{"compound": "Ta3V8Al", "space_group": "P3m1", "method": "r²SCAN", "mean imaginary part of the interband dielectric function from 800 to 2500 nm": 57}
{"compound": "Nb1 Sb1 Zr3", "space_group": "C2/m", "method": "r²SCAN", "mean imaginary part of the interband dielectric function from 800 to 2500 nm": 42}
{"compound": "ScZrCu4Al2", "space_group": "P4/mmm", "method": "r²SCAN", "mean imaginary part of the interband dielectric function from 800 to 2500 nm": 21}
{"compound": "Mn1 Pt5 Sb1", "space_group": "P4/mmm", "method": "r²SCAN", "mean imaginary part of the interband dielectric function from 800 to 2500 nm": 41}